GW (G0W0 from r2SCAN) predicts that Ag2Mg2TeO6 (C2/m) has a theoretical energy gap of 3.20 eV.
r2SCAN gives WC-type ZrTe (+1.2% [11-20] uniaxial strain) an electronic DOS in a window of about ±0.2 eV centered on the Fermi energy of 0.146 states/eV per atom, a ΔE vs. the undeformed cell of 0.940 meV per atom and a longitudinal stress in uniaxial tension (+) or compression (−) of 1.109 GPa.
r2SCAN predicts that monoclinic Au5Sc (C2/m, monoclinic) has an imaginary dielectric function ε_2 (interband only) at 3 eV of 17 and an imaginary dielectric function ε_2 (interband only) at 5 eV of 7.1.
r2SCAN+rVV10 gives Sb2Te(0001) on top of Y2C(0001) a work of separation per unit area of 2.20 J/m^2, a d_min (film–substrate) of 2.99 Å and a Φ(Sb2Te) − Φ(Y2C) of 0.46 eV.
r2SCAN+U predicts that monoclinic Pu2S3O12 (C2/c, monoclinic) has an average Pu Bader charge of 2.35 e, an average S Bader charge of 4.14 e and an average O Bader charge of -1.43 e.
MACE-MPA-0 (machine-learned potential) gives cubic NiScLiSi (F-43m, cubic) a K_0 of 111 GPa.
r2SCAN gives orthorhombic GaNiSc (Pnma, orthorhombic) a bulk resistivity times mean free path along the axis where the product is largest of 24.3 ×10⁻¹⁶ Ω m².
r2SCAN gives hexagonal AlAg2Ba (P63/mmc, hexagonal) an aluminum electric field gradient (V_zz) of 2.26 ×10²¹ V/m², a quadrupole asymmetry parameter for aluminum of 0.00, a magnitude of e²qQ/h at the Al site of 8.00 MHz and a highest NQR transition frequency for Al of 2.40 MHz.
PBEsol gives a (101) slab of tetragonal NaPoSe2 (I41/amd, tetragonal) (16.0-Å-thick slab) a theoretical energy gap of 0.00 eV.
r2SCAN gives the (112) surface of MnCu3 (I4/mmm) (ending in MnCu3 over MnCu3) a work function Φ of 4.64 eV.
r2SCAN gives the complex formed by Ca at the Zr position and Mg at the Zr position in monoclinic ZrO2 (P21/c, monoclinic) a relative energy of the most stable configuration found at 4.56 Å separation (q = -4, closest pair set to zero) of -0.11 eV.
r2SCAN predicts that hexagonal Zn2MgSc (P63/mmc, hexagonal) has a ⟨V_Bader⟩(Sc) of 13.0 Å^3, a ⟨V_Bader⟩(Mg) of 7.1 Å^3 and a ⟨V_Bader⟩(Zn) of 26.0 Å^3.
r2SCAN gives InGe2NbO8 (I-4m2) a ⟨V_Bader⟩(In) of 10.5 Å^3, a ⟨V_Bader⟩(Ge) of 8.0 Å^3, a ⟨V_Bader⟩(Nb) of 8.8 Å^3 and a ⟨V_Bader⟩(O) of 12.7 Å^3.
r2SCAN predicts that rhombohedral PbIn2CdO6 (R-3, rhombohedral) has a softest optical mode frequency at q = 0 (negative if unstable) of 84.91 1/cm, a κ_l,avg (300 K) of 6.177 W/(m K), a κ_lat ⊥ c at 300 K of 6.638 W/(m K), a lattice thermal conductivity in the c direction at 300 K of 5.256 W/(m K) and an average lattice thermal conductivity of the isotopically pure crystal at 300 K of 6.196 W/(m K).
r2SCAN predicts that tetragonal ordered InP0.4As0.6 (I-4m2, tetragonal) has a softest optical mode frequency at q = 0 (negative if unstable) of 46.09 1/cm, a κ_l,avg (300 K) of 22.87 W/(m K), a κ_lat ⊥ c at 300 K of 25.49 W/(m K) and an average lattice thermal conductivity of the isotopically pure crystal at 300 K of 22.91 W/(m K).
r2SCAN gives rhombohedral Cr6PdS8 (R-3, rhombohedral) a separation of the two highest valence bands in the VBM spin channel of 0.67 eV.
r2SCAN gives orthorhombic Sc3CSe (Cmcm, orthorhombic) a 11 component of the elastic stiffness tensor in Voigt notation of 226 GPa, a 12 component of the elastic stiffness tensor in Voigt notation of 56.8 GPa, a 13 component of the elastic stiffness tensor in Voigt notation of 40.2 GPa, a 22 component of the elastic stiffness tensor in Voigt notation of 117 GPa, a 23 component of the elastic stiffness tensor in Voigt notation of 78.3 GPa and a 33 component of the elastic stiffness tensor in Voigt notation of 202 GPa.
r2SCAN+rVV10 gives monoclinic ZnBa2GeN (P21/m, monoclinic) a 5p orbital population per Ba atom (occupied states) of 6.0, a barium 5p band centre (filled states only, Fermi level at zero) of -12.84 eV, a 3d orbital population per Zn atom (occupied states) of 9.9, a zinc 3d band centre (filled states only, Fermi level at zero) of -6.84 eV, a 4s orbital population per Ge atom (occupied states) of 1.8 and a germanium 4s band centre (filled states only, Fermi level at zero) of -7.61 eV.
r2SCAN+rVV10 shifted to the HSE06 gap gives monoclinic Zr2MnNa2Te6 (C2/m, monoclinic) a refractive index n for 589 nm light polarised at 33° to the c axis of 3.06, a refractive index at 589 nm for light polarized at 16° to a of 3.58 and an index of refraction at 589 nm for light polarized almost perpendicular to the ac-plane of 3.83.
the study of adsorption in HSE06+D4 (starting from r2SCAN's structures) gives the (001) surface of ZrMoN (P4/nmm) an adsorption energy E_ads of CO calculated using HSE06 with the D4 dispersion correction of -0.77 eV.
r2SCAN predicts that tetragonal Al3NiSiN5 (P-421m, tetragonal) has a total magnetic moment per atom of 0.00 μ_B/atom.
r2SCAN + SOC predicts that free carriers (electrons) in orthorhombic Ca3SiO (Imma, orthorhombic) (remark: The undoped crystal's own electrons and holes change the coefficient by 10 μV/K or more up to 10¹⁸ per cm³ at 600 K and up to 10¹⁹ at 900 K, and the second set's often at heavier doping and lower temperature too. Those values, of which some even have their sign reversed, hang on the gap, and on giving electrons and holes the same relaxation time. r2SCAN usually makes a gap too narrow. HSE06 gives these bands a gap of 0.58 eV) has a S (900 K, doping 1e+18 cm⁻³) of 20 uV/K, a S (900 K, doping 1e+19 cm⁻³) of -158 uV/K and a S (900 K, doping 1e+20 cm⁻³) of -154 uV/K.
PBE0 gives Sr at the Hf position in ordered Hf0.5Zr0.5O2 (Pc, monoclinic) (long-range-ordered alloy) a metastable acceptor ionization energy (1−/0) of 1.74 eV and a metastable trap level E_t − E_v (2−/1−) of 1.39 eV.
r2SCAN gives orthorhombic Mg6Ca6Ba (Immm, orthorhombic) a 44 component of the elastic stiffness tensor in Voigt notation of 9.0 GPa, a 55 component of the elastic stiffness tensor in Voigt notation of 8.5 GPa and a 66 component of the elastic stiffness tensor in Voigt notation of 13.1 GPa.